First-principles data

According to GGA-PBEsol, post-aragonite CaCO3 (#59) (remark: doubtful) has a hole eff. mass (directional harmonic avg.) of 1.353 m_0.